compound & space group & system & theory & mean atomic volume [Å3/atom] \\
\hline
Ga$_{2}$InPAs$_{2}$ & P3m1, trigonal & -3% biaxial strain parallel to (0001) & PBEsol & 22.5 \\
MnNiAl$_{2}$ & P4/mmm, tetragonal & - & MACE-MPA-0 (machine-learned potential) & 12.6 \\